{"compound": "SnMg3P2Se2", "space_group": "#115", "method": "r²SCAN+rVV10", "unit-cell volume [Å³]": 202.6, "number of atoms in the cell": 8}